First-principles data

compound	symmetry	functional	result
ordered Cd$_{0.25}$Zn$_{0.75}$O	P$\bar{4}$3m	derived from AMSET without the carriers' screening of phonons (r2SCAN's bands fitted to HSE06's, with spin-orbit coupling), and from the phonons' Boltzmann equation (r2SCAN+rVV10)	n-type zT_max at 900 K with κ$_{lat}$ extrapolated from 300 K 0.077
C$_{12}$H$_{9}$MnO$_{3}$S	P2$_{1}$/m	r2SCAN+rVV10	Bader partial charge averaged over Mn sites 1.05 e; Bader partial charge averaged over H sites 0.06 e; Bader partial charge averaged over C sites 0.14 e; Bader partial charge averaged over O sites -1.22 e; Bader partial charge averaged over S sites 0.31 e